First-principles data

We ran G₀W₀@r2SCAN on TaTiBa2O6 (Fm-3m) (start: r²SCAN) and found that its quasiparticle weight Z at the Fermi level by G0W0 from r2SCAN is 0.58, its narrowing of the bands at the Fermi level by G0W0 from r2SCAN is 5 % and its occupied bandwidth by G0W0 from r2SCAN is 0.57 eV.